First-principles data

Within derived from DFT (r2SCAN), Li2 Se3 Sn1 (space group Cc) is found to have a band gap of the r2SCAN starting point for G0W0 of 1.67 eV.